Calculated properties

Within DFT-r2SCAN, Ba₃SrSn₃Si (barium strontium tin silicide) (Amm2) is found to have a cell volume (16 atoms) of 589.3 Å³.
Within r2SCAN+U, Cu3NiO6 (Cmmm) is found to have a cell volume of 195.2 Å³ and a number of formula units Z of 2.